Calculated properties

orthorhombic intermetallic ZrRhCu [No. 63] | r2SCAN with the coupling to phonons | electronic heat capacity coefficient γ_el (r2SCAN functional) 6.47 mJ/(mol K²)
orthorhombic hafnium technetium boride (HfTcB₂) [No. 62] | r2SCAN with the coupling to phonons | electronic heat capacity coefficient γ_el (r2SCAN functional) 4.95 mJ/(mol K²)
Hf5NbN6 [C2/m] | r2SCAN with the coupling to phonons | electronic heat capacity coefficient γ_el (r2SCAN functional) 15.46 mJ/(mol K²)
tetragonal intermetallic NaZn₉Ga₂ [No. 141] | r2SCAN with the coupling to phonons | electronic heat capacity coefficient γ_el (r2SCAN functional) 9.37 mJ/(mol K²)
orthorhombic Ni₃Sn₂ | r2SCAN with the coupling to phonons | electronic heat capacity coefficient γ_el (r2SCAN functional) 8.34 mJ/(mol K²)